* Au2In [Cmc21]: r²SCAN states at Fermi level with spin-orbit coupling 0.27 per eV per atom